Simulation summary

crystal & space group & functional & result \\
\hline
K4HCl3 & Cmmm & r2SCAN+rVV10 & unit cell volume 461.3 Å³; number of atoms in the cell 16 \\
Zr3PdNi3P4 & Pm & r2SCAN & volume of the conventional unit cell (11 atoms) 167.5 Å³ \\
rhombohedral Sn$_2$SeTe & R$\bar{3}$m & BLYP & conventional cell volume (hexagonal axes) 401.1 Å³; number of formula units Z 3 \\
tolbachite (copper(II) chloride) & - & RPBE & volume of the unit cell 233.6 Å³; number of atoms in the cell 6; volume per atom 38.94 Å³ \\
Sn3SeTe2 & P-3m1 & PBEsol & volume of the conventional unit cell (Z = 1) 175.5 Å³; volume per atom 29.24 Å³ \\
monoclinic CoNiAl$_2$ & Cm & r2SCAN & unit cell volume 94.15 Å³; number of atoms in the cell 8; volume per atom 11.77 Å³ \\
orthorhombic VMoRu$_6$ & Amm2 & PET-OMAD-S (machine-learned potential) & cell volume 215.8 Å³; number of atoms in the cell 16 \\
Ag9InSn2 & P-6m2 & AM05 & cell volume (Z = 1) 223.2 Å³; volume per atom 18.60 Å³ \\
hexagonal Mg$_2$Cu$_3$Ge & P6$_3$/mmc & r2SCAN & conventional cell volume (Z = 2) 173.6 Å³ \\
monoclinic LiSn & P2/m & r2SCAN & unit cell volume (6 atoms) 123.4 Å³; volume per atom 20.57 Å³ \\
hexagonal BaCd$_5$ & P6/mmm & HSE06 & conventional cell volume (6 atoms) 162.1 Å³ \\
monoclinic KCuF$_4$ & P2$_1$/c & r2SCAN & volume of the unit cell (Z = 2) 162.7 Å³ \\